Simulation summary

At the SOGGA level, tetragonal YSc2InN4 [P4/mmm] shows a lowest zone-center optical phonon frequency (negative if imaginary) of -74.06 cm⁻¹. At the HISS level, MgB2GeN4 [I-42m] shows a calculated electronic band gap of 5.2 eV. According to DFT-r2SCAN, orthorhombic Sc2ZnIn5 [Amm2] has an absorption cross section per unit volume of a small sphere in water from 400 to 700 nm of 13 μm²/μm³ and an absorption cross section per unit volume of a small sphere in water from 700 to 1350 nm of 3.1 μm²/μm³. According to r²SCAN+rVV10 with HSE06 band edges, P212121 ZnO2H2(001) on P63mc AlN(10-10) has a valence band step from AlN to ZnO2H2 of -0.36 eV and a conduction band step from AlN to ZnO2H2 of -1.08 eV. At the r²SCAN+U shifted to the HSE06 gap level, triclinic Mg2Co3O8 [P-1] shows a calculated onset–gap separation (E_onset − E_gap) of 0.02 eV, a direct absorption edge (α = 10 μm⁻¹) of 2.61 eV, a direct absorption coefficient at 589 nm of 0.00 per μm and an ideal solar cell efficiency for a 0.5 μm thick absorber with direct absorption only of 11.5 %. At the r²SCAN+rVV10 level, rhombohedral KScIn2Cl6 [R-3] shows a potassium electric field gradient (Vzz) of 1.88 ×10²¹ V/m², an asymmetry parameter η of the K EFG tensor of 0.00, an abs(CQ) for K of 2.75 MHz, a frequency of the uppermost K NQR line of 1.37 MHz, a scandium electric field gradient (Vzz) of -0.28 ×10²¹ V/m² and an asymmetry parameter η of the Sc EFG tensor of 0.00. At the AM05 level, monoclinic GeSi5C5Sn [P2] shows a calculated occupied-unoccupied gap of 0.000 eV. According to r²SCAN+rVV10, melt-quenched amorphous Se0.67As0.21S0.12 (remark: a learned potential made the glass) has a mass density of 4.049 g cm⁻³, a Young's modulus (Y) of 12.371 GPa, an average coordination number of 2.213, an avg. bond length of 2.364 Å and a formation energy relative to the pure elements of 0.027 eV/atom. At the r²SCAN+rVV10 level, Ba2CoKN [P4/mmm] shows a formation energy per atom of 0.1 eV/atom. According to DFT-r2SCAN, hexagonal HfNiP [P-6m2] has a calculated electronic band gap of 0.0 eV. At the DFT-r2SCAN level, monoclinic AuAsO4 [C2/c] shows a net spin moment of 0.0 μ_B/atom. According to DFT-r2SCAN, KMgGaF6 [Imma] has an energy above hull (E_hull) of 19 meV/atom, a cohesive energy of the solid of 4.46 eV/atom and a ρ of 3.15 g cm⁻³.